| compound | space group | theory | heat of formation [eV per atom] |
|---|---|---|---|
| Ca$_2$Si$_5$N$_8$ | Cc | r2SCAN | -1.41 |